Computed values

At the r²SCAN level, CaHf(AsO4)2 (I-4m2) shows a mean phonon frequency (Ca) of 273 cm-1, a mean phonon frequency (Hf) of 146 cm-1, a mean phonon frequency (As) of 341 cm-1 and a mean phonon frequency (O) of 469 cm-1.

According to r2SCAN+rVV10, Ca2MnSe3 (Cmcm) has an electron density of states mass of 0.65 m_e, an effective density of conduction states at 300 K of 1.3e+19 per cm³, a distance to the next conduction band of its spin of 0.29 eV, a hole mass of 3.5 m_e, a hole density of states mass of 5.5 m_e and an effective density of valence states at 300 K of 3.3e+20 per cm³.

At the r2SCAN+rVV10 and r2SCAN level, Ba3As4 (Fdd2) shows a strongest infrared line of 112 cm-1, a strongest infrared line's intensity of 215 km/mol, a total infrared intensity of 1166 km/mol and a highest polar longitudinal frequency of 235 cm-1.

According to r²SCAN, LaCo2GeP (I4mm) has a net moment of 0.34 μB/atom.